Na2NiF4 in Pbca by r2SCAN+U => magnetic moment 0.00 μB per atom
CoIrSi$_{4}$ in I4$_{1}$/amd by GGA-PBEsol => calculated band gap 0.00 eV